DFT results

Ca₄PtAu [P4/mmm, no. 123] by HSE06 hybrid DFT -> calculated band gap 0.00 eV
germanium–In₀.₁₈₇₅Al₀.₁₈₇₅Ga₀.₆₂₅As₀.₇₅P₀.₂₅ heterointerface grown on GaAs(110) by HSE06 + spin-orbit coupling (remark: this method failed a lab check: barrier for electrons) -> CBO (In₀.₁₈₇₅Al₀.₁₈₇₅Ga₀.₆₂₅As₀.₇₅P₀.₂₅ − Ge) 0.164 eV